DFT results

[DFT-r2SCAN] tetragonal ordered ZnGe0.5Si0.5N2 (I-4, tetragonal) (remark: signs depend on the cell's orientation): ionic contribution to the Pockels coefficient r41 = 0.24 pm/V, ionic contribution to the Pockels coefficient r63 = 0.25 pm/V, ionic contribution to the Pockels coefficient r51 = 0.01 pm/V, ionic contribution to the Pockels coefficient r13 = -0.04 pm/V
[DFT-r2SCAN] trigonal BaMgO2 (P3121, trigonal) (remark: signs depend on the cell's orientation): ionic contribution to the Pockels coefficient r11 = -2.76 pm/V, ionic contribution to the Pockels coefficient r41 = -0.09 pm/V
[DFT-r2SCAN] rhombohedral Mg2InSbO6 (R3, rhombohedral) (remark: signs depend on the cell's orientation): ionic contribution to the Pockels coefficient r13 = -2.14 pm/V, ionic contribution to the Pockels coefficient r22 = -0.02 pm/V, ionic contribution to the Pockels coefficient r11 = -0.13 pm/V, ionic contribution to the Pockels coefficient r41 = 0.17 pm/V, ionic contribution to the Pockels coefficient r51 = 0.03 pm/V, ionic contribution to the Pockels coefficient r33 = -0.93 pm/V
[DFT-r2SCAN] BaNb2F12 (P1) (remark: signs depend on the cell's orientation): ionic contribution to the Pockels coefficient r22 = 2.62 pm/V, ionic contribution to the Pockels coefficient r12 = -2.14 pm/V, ionic contribution to the Pockels coefficient r61 = -1.89 pm/V, ionic contribution to the Pockels coefficient r53 = -0.76 pm/V, ionic contribution to the Pockels coefficient r42 = -0.69 pm/V, ionic contribution to the Pockels coefficient r51 = -0.67 pm/V
[DFT-r2SCAN] hexagonal AgCuSc2O4 (P-6m2, hexagonal) (remark: signs depend on the cell's orientation): ionic contribution to the Pockels coefficient r22 = 0.09 pm/V
[DFT-r2SCAN] Y2Cu2O2SeS (P4mm) (remark: signs depend on the cell's orientation): ionic contribution to the Pockels coefficient r51 = 0.86 pm/V, ionic contribution to the Pockels coefficient r33 = 0.75 pm/V, ionic contribution to the Pockels coefficient r13 = 0.18 pm/V
[DFT-r2SCAN] trigonal BiPdSbO6 (P312, trigonal) (remark: signs depend on the cell's orientation): ionic contribution to the Pockels coefficient r22 = -1.18 pm/V, ionic contribution to the Pockels coefficient r41 = 2.97 pm/V
[DFT-r2SCAN] trigonal SrGe4O9 (P321, trigonal) (remark: signs depend on the cell's orientation): ionic contribution to the Pockels coefficient r41 = 0.46 pm/V, ionic contribution to the Pockels coefficient r11 = 0.29 pm/V